Task: estimate the r²SCAN result for KAsF6 (space group R-3m).
Answer: mean surface energy of the equilibrium shape 0.14 J/m², share of the equilibrium shape on its main form of face 69 %, flatness of the equilibrium shape 1, elongation of the equilibrium shape 1.57, sphericity of the equilibrium shape 0.88 and formation energy of a 5 nm particle -2.627 eV per atom

Q: What does r2SCAN with HSE06 band edges give for Nd on Ag's site in delafossite AgGaO2 (space group R-3m) (in equilibrium with the phases into which the crystal would decompose) (remark: further charges may be stable)?
A: The formation energy with Fermi level at valence band top (charge +2) is 2.34 eV, the formation energy with Fermi level at valence band top (charge +1) is 4.18 eV and the formation energy with Fermi level at valence band top (charge 0) is 6.16 eV.

Q: What does HSE give for Mg on Si's site in amorphous Si3N4 (mean over sites) (remark: this method missed its lab check in oxides; a learned potential made the glass; only 1 of 6 sites gave a value)?
A: The vertical level above valence band (charge -2 to -1) is 0.48 eV and the vertical level below conduction band (charge -2 to -1) is 4.00 eV.

Q: What does r²SCAN give for tetragonal LaTaCo (space group P4/nmm, #129)?
A: The mean Bader basin volume (La) is 24.4 Å³, the mean Bader basin volume (Ta) is 17.6 Å³ and the mean Bader basin volume (Co) is 20.7 Å³.

Task: estimate the optB86b-vdW result for the (100) surface plane of tetragonal Pu2Pt2In (space group P4/mbm, #127) (slab thickness = 11.3 Å) (remark: not the ground state).
Answer: density of states within about 0.2 eV of the Fermi level 3.122 states/eV per atom, spin polarisation near the Fermi level 82.05 % and largest spin moment on one atom 5.339 μB

Q: What does r2SCAN+rVV10 give for cubic Ru2NbIn (space group Fm-3m, #225)?
A: The shear modulus is 115 GPa and the Young's modulus is 297 GPa.

Task: estimate the r2SCAN+rVV10 result for the neutral Ni vacancy (V_Ni) in orthorhombic TaNi2Te2 (space group Pnma, #62) (Ni-rich growth conditions, 4c site at fractional coordinates (0.1, 0.25, 0.19)).
Answer: unrelaxed formation energy 1.50 eV and change of net moment 0.0 μB

Q: What does r²SCAN give for tetragonal MgZrN2 (space group I4_1/amd, #141) (-2% (001) biaxial strain)?
A: The energy relative to the unstrained cell is 13.74 meV/atom and the mean in-plane stress, positive in tension is -9.784 GPa.

Task: estimate the r²SCAN result for hexagonal CdThMo3O12 (space group P6_3/m, #176).
Answer: distance to the next valence band 0.00 eV

Q: What does r2SCAN+rVV10 give for monoclinic CrTeSe (space group C2/m, #12)?
A: The field gradient Vzz (Te) is 14.5 ×10²¹ V/m², the field gradient's asymmetry (Te) is 0.78, the field gradient Vzz (Se) is 6.10 ×10²¹ V/m² and the field gradient's asymmetry (Se) is 0.96.

Q: What does r²SCAN give for cubic Y7S8 (space group Fm-3m, #225)?
A: The electrons per atom (filled shells, Y 4d) is 2.1, the electrons per atom (filled shells, S 3p) is 4.7 and the band centre from the Fermi level (filled shells, S 3p) is -5.10 eV.

Q: What does r2SCAN+rVV10 give for orthorhombic BaAuScTe3 (space group Pnma, #62)?
A: The electrons per atom (filled shells, Ba 5p) is 6.0, the band centre from the valence band top (filled shells, Ba 5p) is -13.84 eV, the electrons per atom (filled shells, Au 5d) is 9.8, the band centre from the valence band top (filled shells, Au 5d) is -4.39 eV, the electrons per atom (filled shells, Sc 3d) is 1.7 and the band centre from the valence band top (filled shells, Sc 3d) is -2.67 eV.

Q: What does r2SCAN+rVV10 give for MgGeP2(001) covered by AlInAs2(001) [zincblende (100)]?
A: The shortest distance across is 2.38 Å.

Q: What does PBEsol+DMFT give for rhombohedral NiAu2AgIn2 (space group R3m, #160)?
A: The largest lasting moment of a d shell in the paramagnet is 0.279 μB, the largest instantaneous moment of a d shell is 1.002 μB and the mass enhancement of the quasiparticles is 1.620.

Q: What does r2SCAN+rVV10 give for non-crystalline silicon yttrium oxynitride (Si0.61Y0.39O1.119N0.457) (remark: a learned potential made the glass)?
A: The mean Born charge (N) is -2.37 e, the mean Born charge (O) is -2.06 e, the mean Born charge (Si) is 3.17 e and the mean Born charge (Y) is 3.71 e.

Q: What does r2SCAN+rVV10 give for TeSe2O6 (space group R3)?
A: The electrons per atom (filled shells, O 2p) is 4.7 and the band centre from the valence band top (filled shells, O 2p) is -4.14 eV.

Q: What does r²SCAN give for Zr2NiAsP (space group P63/mmc)?
A: The plasma energy (a) is 2.2 eV and the plasma energy (c) is 2.5 eV.

Task: estimate the r2SCAN+rVV10 result for tetragonal CsAuBrCl2 (space group I4/mmm, #139).
Answer: energy above hull 15 meV/atom, cohesive energy 2.95 eV/atom, density 5.20 g/cm³ and formation energy with spin-orbit coupling -1.208 eV/atom

Q: What does HSE give for monoclinic C10H8I2N2Ni (space group C2/c, #15) (remark: doubtful)?
A: The mean electron effective mass is 4.56 m_e.

Q: What does r²SCAN give for a-Fe0.6Co0.2B0.14Si0.06 (remark: a learned potential made the glass; this method failed its lab check)?
A: The vibrational thermal conductivity at 300 K is 0.92 W/(m K).

Q: What does r2SCAN+U give for Sr2FePtO6 (space group P21/c) (at 300 K)?
A: The lattice thermal conductivity within one 100 nm grain (a) is 2.2 W/(m K), the lattice thermal conductivity within one 100 nm grain (b) is 2.4 W/(m K) and the lattice thermal conductivity within one 100 nm grain (c) is 2.0 W/(m K).

Q: What does r²SCAN give for Al3N2P (space group P31m)?
A: The volume is 13.3 Å³/atom.

Q: What does r²SCAN give for tetragonal GdTaO4 (space group I4_1/a, #88) (remark: without LO-TO splitting)?
A: The highest zone-center phonon frequency is 819 cm-1.

Task: estimate the r2SCAN+rVV10 result for TlCeTeS (space group R3m).
Answer: energy above hull 61 meV/atom, cohesive energy 4.52 eV/atom, density 6.50 g/cm³ and formation energy with spin-orbit coupling -1.412 eV/atom

Task: estimate the HSE result for monoclinic BaW2S6 (space group C2/m, #12).
Answer: density 5.118 g/cm³, mean distance to the nearest neighbour 2.411 Å, lattice constant a 5.943 Å, lattice constant b 10.67 Å, lattice constant c 7.242 Å and β of the conventional cell 99.84 °

Task: estimate the r2SCAN+rVV10 result for BiSc4Te3 (space group Cmmm).
Answer: mean Bader basin volume (Bi) 39.6 Å³, mean Bader basin volume (Sc) 12.6 Å³ and mean Bader basin volume (Te) 38.1 Å³

Q: What does DFT-LDA give for tetragonal Ni3Cu (space group P4/mmm, #123)?
A: The volume is 10.2 Å³/atom.

Task: estimate the GGA-PBEsol result for CsUTiTe5 (space group Pmma) (+2.4% biaxial strain in the (001) plane).
Answer: net magnetic moment 0.24 μB/atom

Q: What does HSE give for a film of MgGeAs2(110) on AgInS2(110), lattice match 3 (remark: this method missed its lab check)?
A: The valence offset (film less substrate) is 0.72 eV and the conduction offset (film less substrate) is 0.78 eV.

Q: What does r2SCAN+U give for monoclinic Sr2CeCrO6 (space group P2_1/c, #14)?
A: The Curie temperature is 22 K, the mean field temperature is 33 K, the Curie Weiss temperature is 33 K, the magnon bandwidth is 24 meV, the spin wave stiffness is 33 meV Å² and the exchange stiffness is 0.20 pJ/m.

Task: estimate the HSE result for triclinic C20H16Cl2N4O8Pt (space group P-1, #2).
Answer: theoretical least direct gap 3.54 eV, theoretical band gap with spin-orbit coupling 3.38 eV and theoretical least direct gap with spin-orbit coupling 3.49 eV

Q: What does PBEsol+DMFT give for orthorhombic LaIrRh (space group Imma, #74)?
A: The largest lasting moment of a d shell in the paramagnet is 0.026 μB, the largest instantaneous moment of a d shell is 1.247 μB and the mass enhancement of the quasiparticles is 1.052.